Calculated properties

## Ge2La5P2 (Cmce, no. 64)
r2SCAN+rVV10 results
permittivity at 633 nm (ε1): 5.5
permittivity at 633 nm (ε2): 13

## (100)-oriented O4SnV surface (Cmmm, no. 65), O-terminated, with SnVO2 beneath, from the bulk band edges
HSE06 results
surface ionization energy: 8.78 eV

## ordered CaI0.5Cl1.5 (Cm, no. 8)
r2SCAN+rVV10 results
remark: doubtful
hole mass (harmonic mean over directions): 1.082 m_e

## EuO6Ta2 (P4/mmm, no. 123)
r2SCAN results
bulk modulus: 219 GPa